Calculated properties

compound	symmetry	theory	result
HfSn₂S₄	Pnma	r2SCANh	unit cell volume (Z = 4) 685.7 Å³
Fe₆NiGe₆	Immm	r2SCAN	unit cell volume 348.9 Å³; number of formula units Z 2; volume per atom 13.42 Å³